First-principles data

Task: estimate the r²SCAN result for the lanthanum rhodium gold germanide La2RhAu3Ge4 in #115.
Answer: nearest-neighbour Au–Ge distance 2.54 Å, nearest-neighbour Rh–Ge distance 2.56 Å and nearest-neighbour La–Ge distance 3.37 Å

Task: estimate the r²SCAN+U result for manganic fluoride (MnF3) in #15.
Answer: nearest-neighbour Mn–F distance 1.83 Å

Task: estimate the r²SCAN result for the copper manganese tin sulfide CuMnSnS4 in #74.
Answer: nearest-neighbour Cu–S distance 2.28 Å, nearest-neighbour Mn–S distance 2.48 Å and nearest-neighbour Sn–S distance 2.56 Å

Task: estimate the r²SCAN result for Sc4MgRh5 in P4/mmm.
Answer: nearest-neighbour Sc–Rh distance 2.72 Å and nearest-neighbour Mg–Rh distance 2.74 Å

Task: estimate the r²SCAN result for the zinc gallium oxide ZnGa5O8 in #216.
Answer: nearest-neighbour Ga–O distance 1.97 Å and nearest-neighbour Zn–O distance 1.99 Å

Task: estimate the r²SCAN result for the Hf-Ni-Ir-Pt compound HfNiIrPt in #47.
Answer: nearest-neighbour Hf–Ir distance 2.72 Å and nearest-neighbour Ni–Pt distance 2.72 Å

Task: estimate the r²SCAN result for the lanthanum manganese arsenide LaMn2As2 in #139.
Answer: nearest-neighbour Mn–As distance 2.53 Å and nearest-neighbour La–As distance 3.27 Å

Q: What does r²SCAN+rVV10 give for AgSe2Te in #123?
A: The nearest-neighbour Ag–Se distance is 2.84 Å and the nearest-neighbour Te–Se distance is 2.84 Å.

Q: What does r²SCAN give for the Eu-Au-Ga compound EuAu5Ga in #119?
A: The nearest-neighbour Au–Ga distance is 2.65 Å, the nearest-neighbour spacing d(Au–Au) is 2.80 Å and the nearest-neighbour Eu–Au distance is 3.10 Å.

Task: estimate the r²SCAN result for Ba5FSi3 in #140.
Answer: nearest-neighbour spacing d(Si–Si) 2.39 Å, nearest-neighbour Ba–F distance 2.65 Å and nearest-neighbour Ba–Si distance 3.44 Å

Task: estimate the r²SCAN+U result for the thallium bismuth iron oxide Tl2BiFeO6 in #15.
Answer: nearest-neighbour Fe–O distance 1.99 Å, nearest-neighbour Tl–O distance 2.13 Å and nearest-neighbour Bi–O distance 2.14 Å

Task: estimate the r²SCAN result for AmFrO8Se2 in #2.
Answer: nearest-neighbour Se–O distance 1.62 Å, nearest-neighbour Am–O distance 2.33 Å and nearest-neighbour Fr–O distance 3.30 Å